Calculated properties

Formula & Symmetry & System & experiment & Functional & Remark & Result \\
\hline
orthorhombic TmOsB$_{4}$ & Pbam & - & - & DFT (r2SCAN) & - & lightness in the CIE L*a*b* color space 69; CIELAB a* 1; CIELAB b* -2; metric chroma C*$_{ab}$ 2 \\
K3Ce2PaTe6 & C2/m & - & - & r²SCAN+rVV10 & - & Pa–Te nearest-neighbor distance 3.16 angstrom; Ce–Te nearest-neighbor distance 3.22 angstrom; K–Te nearest-neighbor distance 3.49 angstrom \\
D03 Fe$_{3}$Si & - & ferromagnetic & Fe3Si (DO3, Fm-3m): ordered moment = 2.2 μB (for Fe, B site) & rev-vdW-DF2 & - & density of states N(E) averaged over approximately E$_{F}$ ± 0.4 eV 0.942 states/eV per atom; DOS spin polarization near E$_{F}$ 15.94 %; largest local spin magnetic moment μ$_{spin}$ 2.448 μB \\
tetragonal CaCoNiAs$_{2}$ & I$\bar{4}$m2 & - & - & DFT (r2SCAN) & metallic, and in good metals electrons carry most of the heat & ratio of bulk to shear moduli (K/G) 1.60; longitudinal acoustic velocity 5.06 km/s; transverse wave speed c$_{T}$ 2.95 km/s; Debye-averaged speed of sound 3.27 km/s; T$_{D}$ 384 K; minimal lattice thermal conductivity (k$_{min}$) 0.95 W/(m K) \\
hexagonal SrPd$_{2}$Al$_{9}$ & P6/mmm & - & - & DFT (r2SCAN) & - & mean Bader effective charge Q$_{B}$ of Sr 1.35 e; mean Bader effective charge Q$_{B}$ of Pd -4.45 e; mean Bader effective charge Q$_{B}$ of Al 0.84 e \\
monoclinic Ag$_{2}$HgCl$_{2}$F$_{2}$ & C2/m & - & - & DFT (r2SCAN) & - & electric field gradient V$_{zz}$ at F 8.71 ×10²¹ V/m²; η$_{Q}$(F) 0.00 \\
Ho2Ru3Ge5 & Ibam & - & - & DFT (r2SCAN) & - & shear modulus 76.8 GPa; Young's modulus E 197 GPa; Poisson's coefficient ν 0.28; D$_{calc}$ 9.53 g cm⁻³; B 151 GPa; universal anisotropy factor A$_{U}$ 0.13 \\
Ge–Sb–Te glass (7 at.% Ge, 27 at.% Sb and 66 at.% Te) & - & - & - & r²SCAN+rVV10 & a learned potential made the glass & harmonic phonon specific heat at 100 K 0.172 J/g·K; harmonic phonon specific heat at 150 K 0.188 J/g·K; harmonic phonon specific heat at 200 K 0.195 J/g·K; harmonic phonon specific heat at 250 K 0.198 J/g·K; harmonic phonon specific heat at 300 K 0.200 J/g·K; harmonic phonon specific heat at 400 K 0.202 J/g·K \\